GGA-PBEsol run on YCuSi (P-62m) finished: lowest q = 0 optical phonon frequency ν_opt (minus sign if imaginary) = 110.7 1/cm
r2SCAN+rVV10 run on C14H14Cl2CuN2O2 (P-1) finished: elastic stiffness constant C24 = 0.8 GPa, elastic stiffness constant C25 = -0.6 GPa, elastic stiffness constant C26 = 0.7 GPa, elastic stiffness constant C34 = -3.6 GPa, elastic stiffness constant C35 = -0.3 GPa, elastic stiffness constant C36 = -0.3 GPa
r²SCAN run on Pd6PtAu2 (C2/m) (remark: metallic, and in good metals electrons carry most of the heat) finished: B/G ratio = 3.64, longitudinal wave speed c_L = 4.16 km s⁻¹, transverse speed of sound = 1.87 km s⁻¹, v_m = 2.10 km s⁻¹, θ_Debye = 251 K, theoretical minimum κ_L = 0.71 W/m-K
r²SCAN run on TaWGe (P-62m) finished: G = 113 GPa, Young's modulus = 294 GPa, Poisson's ratio = 0.30, density = 15.2 g/cm³, B = 243 GPa, A^U = 0.17
GGA-PBEsol run on Mn2Fe3Ni2 (I4mm), -3% (110) biaxial strain (remark: doubtful) finished: avg. in-plane stress (+ = tension) = -9.917 GPa
r²SCAN run on Y2AgGa (Amm2) finished: E_f = -0.50 eV atom⁻¹
r2SCAN+U run on Fe2(HPO3)3 (P63/m), neutral missing H atom, H-rich regime finished: unrelaxed defect formation energy = 1.76 eV, ΔM_tot = 1 Bohr magnetons
r²SCAN run on BaAcMnN4 (P21/m) finished: electric field gradient (EFG) V_zz at barium nuclei = 9.18 ×10²¹ V/m², electric field gradient asymmetry η at the barium nucleus = 0.50, magnitude of C_Q(Ba) = 52.4 MHz, highest pure quadrupole resonance frequency of barium = 27.3 MHz, electric field gradient (EFG) V_zz at manganese nuclei = -1.78 ×10²¹ V/m², electric field gradient asymmetry η at the manganese nucleus = 0.18
r²SCAN run on ordered Mg0.25Zn0.75Se (P-43m) finished: ⟨V_Bader⟩(Mg) = 6.7 Å3, ⟨V_Bader⟩(Zn) = 14.8 Å3, ⟨V_Bader⟩(Se) = 34.4 Å3
GGA-PBEsol run on Fr2AgAu5S4 (P-1) finished: mean atomic volume = 29.6 Å³ per atom
r²SCAN run on LuNiGe2 (Immm) finished: average net Bader charge per Lu atom = 1.65 e, average net Bader charge per Ni atom = -0.60 e, average net Bader charge per Ge atom = -0.53 e
r2SCAN, with faces that a learned potential relaxed and DFT didn't run on Ba7Sn(BO3)6 (R-3) finished: E_form of a 5 nm particle from MLFF-relaxed slabs not re-relaxed in DFT = -2.807 eV atom⁻¹
r2SCAN+U run on Ba2LaWO6 (P21/c) finished: average net Bader charge per Ba atom = 1.58 e, average net Bader charge per La atom = 2.08 e, average net Bader charge per W atom = 2.87 e, average net Bader charge per O atom = -1.35 e
r²SCAN run on La2AcO4Br (P4/mmm) finished: ⟨V_Bader⟩(La) = 22.2 Å3, ⟨V_Bader⟩(Ac) = 20.9 Å3, ⟨V_Bader⟩(O) = 15.2 Å3, ⟨V_Bader⟩(Br) = 40.7 Å3
HSE run on O-Al-Si glass (25 at.% Al and 12.5 at.% Si, balance O), Co at the Al position, site-averaged (remark: this method failed its lab check; a learned potential made the glass; HSE06 spreads holes too much in silica) finished: E(+/0) - E_VBM = 0.51 eV, E_CBM - E(+/0) = 5.22 eV, E(0/−) - E_VBM = 2.64 eV, E_CBM - E(0/−) = 3.10 eV
vdW-DF-cx run on Sr2IrO4 (P2/m) finished: total magnetic moment per atom = 0.13 Bohr magnetons per atom; vs lab value: Sr2IrO4 (I41/acd): saturation moment per atom = 0.02 μB (weak ferromagnetic net moment from canted spins)
LDA run on BaIn6Si2 (P4/mmm), using the BaIn6Al2 cell parameters finished: N(E) within ~0.2 eV of E_F = 0.492 states/eV per atom
optB88-vdW run on MgMo2Rh3 (P4/mmm) (remark: doubtful: it includes the strain energy of another functional's geometry) finished: E_f = -0.29 eV atom⁻¹
r2SCAN with HSE06 band edges run on brannerite-type MgV2O6 (C2/m), F at the O position, Wyckoff position 4i (0.35, 0, 0.89), at the chemical potential limit that most favours the defect finished: defect formation energy of the +1 charge state for E_F at the valence band edge = -2.11 eV, defect formation energy of the 0 charge state for E_F at the valence band edge = 0.53 eV
r2SCAN+rVV10 run on InSn4Te5 (R-3m) finished: ρλ along the worst axis = 37.3 ×10⁻¹⁶ Ω m²
r²SCAN run on ye'elimite (Ca4Al6O12(SO4)) (I-43m) finished: electron effective mass m* = 0.49 m_e
r²SCAN run on CrFePd6 (P4/mmm) finished: E_f = -0.14 eV atom⁻¹
LDA run on AgCdSbS4 (I-4) (remark: doubtful: it relaxed to a cell whose proportions differ from the given one's by over 8%) finished: B_0 = 32 GPa
r2SCAN with HSE06 band edges run on K3ErSi3O8(OH)2 (Pnma), missing H atom, in the growth environment that most promotes this defect finished: defect formation energy of the 0 charge state for E_F at the valence band edge = 1.71 eV, defect formation energy of the -1 charge state for E_F at the valence band edge = 3.65 eV
HSE06 with spin–orbit coupling run on AgNO3 phase II, mobile electrons finished: max. power factor/τ (T = 300 K) = 4.3 ×10¹⁰ W/(m K² s), max. power factor/τ (T = 600 K) = 9.6 ×10¹⁰ W/(m K² s), max. power factor/τ (T = 900 K) = 13 ×10¹⁰ W/(m K² s)
r2SCAN+U, of the electrons alone, at long wavelengths run on CuBe2AlO4 (P-3m1) finished: optical anisotropy Δn = 0.189, refractive index (RI) = 2.025
r2SCAN+rVV10 run on Ca6ZrSe8 (Fm-3m), (210) surface, ending in Se over 2 Ca (out of Ca4Se2), Se, ZrSe2 (out of Ca2ZrSe2) and Se, from the bulk band edges finished: surface EA = 3.35 eV
r²SCAN run on Mn2PdPt (I4/mmm) finished: spectral reflectance R(λ) at 450 nm = 66 %, spectral reflectance R(λ) at 550 nm = 65 %, spectral reflectance R(λ) at 633 nm = 65 %, spectral reflectance R(λ) at 650 nm = 64 %
isotropic Eliashberg theory in r2SCAN run on LiAg3 (I4/mmm) finished: superconducting critical temperature T_c from the isotropic Eliashberg equations = 0.0 K
r²SCAN run on MnCoP (Pnma) finished: ρλ along the worst axis = 33.0 ×10⁻¹⁶ Ω m², spin polarization P of the electric current = 44 %
r2SCAN+DMFT at 600 K run on NiSiBO4 (I-4), double counting: following, bands: r2scan, kelvin: 600 finished: fractional character of one magnetic ion type at the poorer band-gap edge from DMFT = 80 %
r2SCAN+U run on Mg2V3O8 (C2/m) finished: total magnetic moment per atom = 0.00 Bohr magnetons per atom